Simulation summary

DFT-HSE06 gives CsTl3Cl4 (space group Cmmm) a calculated least direct gap of 3.65 eV, a calculated band gap with spin-orbit coupling of 3.33 eV and a calculated least direct gap with spin-orbit coupling of 3.33 eV.

DFT-r2SCAN predicts that AgF₂ (space group I4/mcm) has a formation energy of -1.3 eV per atom. When AgF2 (Pbca) is measured, the formation enthalpy is -360 kJ/mol (298 K).